Crystal  Symmetry  System  Theory  Remark  Result
calcium magnesium germanide CaMg₂Ge  P4/nmm, #129  -  r²SCAN  -  volume-normalized absorption cross section of a small nanosphere in water (400–700 nm) 13 μm²/μm³; volume-normalized absorption cross section of a small nanosphere in water (700–1350 nm) 7.4 μm²/μm³
defect chalcopyrite ZnGa2Te4  I-4  -  r2SCAN shifted to the HSE06 gap + spin-orbit coupling  -  long-wavelength refractive index 2.99; high-frequency dielectric constant 8.91; n at 589 nm 3.56; birefringence in the long-wavelength limit 0.001; birefringence value (Δn) at λ = 589 nm 0.037; absorption threshold for vertical transitions at α = 1 μm⁻¹ 1.91 eV
chalcopyrite ZnGeP2  I-42d  interstitial Ge  r2SCAN with HSE06 band edges  -  FWHM at room temperature of the luminescence from hole capture by a centre of charge +1 0.23 eV
triclinic CaGe₂O₅  -  (100)-oriented surface, O-terminated, with Ca beneath, from the bulk band edges  HSE06  -  surface ionisation energy 8.56 eV
zinc beryllium telluride ZnBe₄Te₅  I-4, #82  -  r2SCAN+rVV10  -  bulk modulus B 59 GPa
I41md TaAs(101) on Cm B4C(010)  -  -  r2SCAN+rVV10  this method failed a lab check: work of separation  work of interfacial separation 2.85 J/m²
calcium bismuth oxide CaBiO₃  R3, #146  -  r²SCAN  -  Fröhlich coupling constant α for electrons 1.56; electron polaron binding energy E_p 89 meV; electron polaron mass 0.91 mₑ; hole Fröhlich coupling constant 2.74; binding energy of the hole polaron 160 meV; m* (hole polaron) 3.7 mₑ
Mo-Ni-Al compound Mo₁₂NiAl₃  Pmmm, #47  -  r²SCAN  -  N(E_F) 0.50 per eV per atom